Computed values

Compound; Space group; Theory; Result
ThCuSbO; P4/nmm; r²SCAN; "unit cell volume 150.3 Å³; number of atoms in the cell 8"
CuGaO2; P3m1; GGA-PBE; "unit cell volume 50.08 Å³; number of atoms in the cell 4; volume per atom 12.52 Å³"